First-principles data

| Compound | Space group | Method | Product λ⟨ω²⟩ of EPC constant and mean square phonon frequency in r2SCAN, with any SOC correction [meV²] | Logarithmic average phonon frequency ω_log [meV] |
|---|---|---|---|---|
| Cu₇Ag | Pmmm, orthorhombic | r2SCAN | 49 | 16.6 |